{"compound": "Cs2 Gd6 N2 Te7", "space_group": "C2/m", "method": "r2SCAN+rVV10", "5p-projected electron count per Cs site in the occupied bands": 6.0, "mean energy of the filled cesium 5p states measured from the valence band edge [eV]": -8.73, "5d-projected electron count per Gd site in the occupied bands": 1.7, "mean energy of the filled gadolinium 5d states measured from the valence band edge [eV]": -2.44, "4f-projected electron count per Gd site in the occupied bands": 7.1, "mean energy of the filled gadolinium 4f states measured from the valence band edge [eV]": -4.63}
{"compound": "Dy1 Ni4 Si1", "space_group": "Cmmm", "method": "DFT-r2SCAN", "interband ε2 at 3 eV": 9.1, "interband ε2 at 5 eV": 6.1}
{"compound": "Ba1 Cu3 Nb1 O5", "space_group": "C2/m", "method": "DFT-r2SCAN", "volume per atom [Å³ per atom]": 14.3}
{"compound": "K2 Li1 O4 V1", "space_group": "Cmc21", "method": "DFT-HSE06", "theoretical minimum direct energy gap [eV]": 5.62}
{"compound": "Zn4B6O12Se", "space_group": "I-43m", "method": "DFT-HSE06", "high-frequency dielectric constant ε∞": 3.23, "index of refraction (n)": 1.80, "double refraction": 0.000, "reflectance R (hν < Eg)": 0.081, "electronic dipole polarizability [Å³ per formula unit]": 23.0}
{"compound": "Ba1 Mn1 Ni1 P2", "space_group": "I-4m2", "system": "+4.5% shear strain between [001] and [100]", "method": "DFT-PBEsol", "density of states within about 0.2 eV of the Fermi energy [states/eV per atom]": 0.524, "strain energy Es [meV/atom]": 6.240, "shear stress τ [GPa]": 2.529}
{"compound": "moganite (silicon(IV) oxide)", "system": "+0.5% biaxial strain in the (010) plane", "method": "r2SCAN+D3(BJ)-ATM", "frequency of the lowest Γ-point optical mode (negative values denote imaginary frequencies) [cm^-1]": 66.07, "average high-frequency dielectric constant": 2.399, "n_avg (long-wavelength limit, mean over directions)": 1.549, "lab value": "unstrained SiO2 (amorphous): electronic permittivity = 2.13 (293 K, square of refractive index), refractive index = 1.46 (infrared)"}
{"compound": "Na on Si(110)", "method": "r2SCAN with HSE06 band edges", "n-SBH [eV]": 0.69, "p-SBH [eV]": 0.43, "lab value": "Na on Si: Schottky barrier for electrons = 0.43 eV (300 K, n-type)"}
{"compound": "CaCuMg6O8", "space_group": "P4/mmm", "method": "DFT-r2SCAN", "volume per atom [Å³ per atom]": 10.0}
{"compound": "Ni2 Te3 V1", "space_group": "P21/m", "method": "DFT-r2SCAN", "shear modulus G [GPa]": 15, "tensile modulus [GPa]": 37}
{"compound": "Ge1 Li3", "space_group": "Fm-3m", "method": "DFT-PBEsol", "remark": "doubtful", "average nearest-neighbour interatomic distance [Å]": 2.667, "lattice parameter a [Å]": 6.160, "mean Li-site bond distance (CN = 8) [Å]": 2.667}
{"compound": "F6 Sn1 Sr1", "space_group": "R-3m", "method": "PET-MAD-S 1.6+D3(BJ) (machine-learned potential)", "VRH shear modulus G [GPa]": 16.50, "Young's modulus (Voigt–Reuss–Hill average) [GPa]": 45.71, "second-order elastic constant C11 [GPa]": 87.91, "second-order elastic constant C12 [GPa]": 71.47, "second-order elastic constant C13 [GPa]": 34.36, "second-order elastic constant C33 [GPa]": 142.1}
{"compound": "Hf1 Ni1 Pd2", "space_group": "I4/mmm", "method": "DFT-r2SCAN", "E_form [eV atom⁻¹]": -0.63}
{"compound": "B4 Fe2 Mo1", "space_group": "Immm", "system": "(1 1 2) slab", "method": "DFT-r2SCAN", "Ead (intact N2, r2SCAN) [eV]": -0.55}
{"compound": "La1 Pd3 Si2", "space_group": "C2/m", "method": "DFT-r2SCAN", "remark": "metallic, and in good metals electrons carry most of the heat", "Pugh's ratio B/G": 2.57, "longitudinal sound velocity [km/s]": 5.01, "transverse sound velocity [km/s]": 2.53, "average sound velocity [km/s]": 2.84, "Debye temperature θD [K]": 325, "κph,min [W m⁻¹ K⁻¹]": 0.83}
{"compound": "K2CrNp2S6", "space_group": "C2/m", "method": "r2SCAN+rVV10", "energy above hull (E_hull) [meV/atom]": 70, "cohesive energy Ec [eV atom⁻¹]": 4.72, "D_calc [g/cm3]": 4.58, "heat of formation with spin-orbit effects included [eV atom⁻¹]": -1.619}